Computed values

compound, symmetry, case, theory, remark, result
Ga1 Ge1 H1 Sr1, P3m1, "(10-10)-oriented surface, GaH-terminated, with Ge beneath, from the bulk band edges", r2SCAN, -, E_vac − E_CBM 4.26 eV
Fe1 Ga1 Ni2, P4/mmm, -, HSEsol, -, theoretical band gap Eg 0.00 eV
Be1 Cd3 Mg2 Te6, P3m1, -, PBEsol, -, me* 0.11 m0
Cd1 Cs1 Se3 Sm1, Cmcm, -, r²SCAN+rVV10, -, E_f -1.61 eV/atom
MgNb2O6, Pbcn, "Cl on O's site, site 8d at 0.08 0.12 0.59", HSE06, further charges may be stable, (0/1+) donor level above the valence band 3.82 eV; (0/1+) donor level below the conduction band 1.49 eV; (1-/0) acceptor level above the valence band 4.00 eV; (1-/0) acceptor level below the conduction band 1.31 eV
VWMo, Cm, -, r2SCAN, -, E_f -0.11 eV/atom
wurtzite GaN, P63mc, C on N's site next to Li on Ga's site, HSE06, C_N–Li_Ga can rearrange into a lower defect, defect magnetic moment μ in the q = +1 state 0 μB; defect magnetic moment μ in the q = -2 state 1 μB
Ga2 La4 Zn1, R-3m, -, r2SCAN, -, elastic stiffness C11 70.7 GPa; elastic stiffness C12 38.8 GPa; elastic stiffness C13 23.3 GPa; elastic stiffness C33 78.5 GPa; elastic stiffness C44 13.0 GPa; elastic stiffness C14 -3.1 GPa